DFT results

HfTiGe4 (space group C2/m) was studied in r2SCAN meta-GGA (remark: doubtful: it includes the strain energy of another functional's geometry), where its formation energy equals -0.23 eV per atom.
Within r2SCAN meta-GGA, KY3F10 (space group Fm-3m) is found to have a formation energy of -4.30 eV per atom.
Within r2SCAN+rVV10, CaIn2AlH4 (space group I-42m) is found to have a formation energy of -0.02 eV per atom.
Within HSE06 hybrid DFT, Sr2FePtO6 (space group R-3) is found to have a formation energy of -1.78 eV per atom.
CaMg30VO32 (space group P4/mmm) was studied in r2SCAN+U, where its formation energy equals -3.01 eV per atom.
Within r2SCAN meta-GGA, BaGe2O5 (space group Cmce) is found to have a formation energy of -2.24 eV per atom.
Within r2SCAN meta-GGA, AuPu(PO4)2 (space group C2/m) is found to have a formation energy of -2.21 eV per atom.
MgHfPt2Sb2 (space group I-42d) was studied in r2SCAN meta-GGA, where its formation energy equals -0.96 eV per atom.
Within DFT (PBEsol), Ta5Pb2C3 (space group R-3m) is found to have a formation energy of -0.31 eV per atom.
Ca2Pt2Ga (space group C2/c) was studied in r2SCAN meta-GGA, where its formation energy equals -1.05 eV per atom.
NiMo3Te3 (space group C2/m) was studied in vdW-DF-cx, where its formation energy equals -0.07 eV per atom.
Within PET-OMAD-S (machine-learned potential), LaZnP (space group P63/mmc) is found to have a formation energy of -0.90 eV per atom.
Within r2SCAN+rVV10, Fr2PdS2 (space group Immm) is found to have a formation energy of -1.02 eV per atom.
Within r2SCAN meta-GGA, Au4Al3Sn (space group Pmm2) is found to have a formation energy of -0.24 eV per atom.
Within optPBE-vdW, TiTa2V3N6 (space group P3m1) is found to have a formation energy of -1.28 eV per atom.
Ra2PCl (space group R-3m) was studied in r2SCAN+rVV10, where its formation energy equals -1.85 eV per atom.